{"compound": "C10H8CdCl2N2", "space_group": "Pban", "system": "(010) surface, ending in 2 H over 2 H and Cl", "method": "r2SCAN+rVV10", "energy of occupied surface states above the valence band maximum [eV]": 0.32, "average surface stress (fxx + fyy)/2 (positive in tension) [N/m]": -0.1}
{"compound": "Be3CoS4", "space_group": "I-42m", "method": "r2SCAN meta-GGA", "ρ [g/cm^3]": 2.88, "ΔE vs. competing phases [meV/atom]": 39, "cohesion energy [eV atom⁻¹]": 4.50}
{"compound": "K2Zn2CrSe4", "space_group": "C2/m", "method": "r2SCAN+rVV10", "K 3p orbital occupancy per atom": 6.0, "occupied K 3p band center relative to the valence band maximum [eV]": -14.25, "Zn 3d orbital occupancy per atom": 10, "occupied Zn 3d band center relative to the valence band maximum [eV]": -6.99, "Cr 3d orbital occupancy per atom": 4.8, "occupied Cr 3d band center relative to the valence band maximum [eV]": -1.20}
{"compound": "V6CuAg3", "space_group": "Amm2", "method": "PET-OMat-S (machine-learned potential)", "Voigt–Reuss–Hill shear modulus [GPa]": 38.16, "Young's modulus E in the Hill approximation [GPa]": 104.4, "highest Γ-point phonon frequency of the simulation cell [1/cm]": 304.2, "enthalpy of mixing ΔH_mix from the I4/mmm end members V3Cu2 and V3Ag2 [meV/atom]": 28.95, "ν_VRH": 0.368, "longitudinal wave speed cL in a polycrystal [km s⁻¹]": 4.827}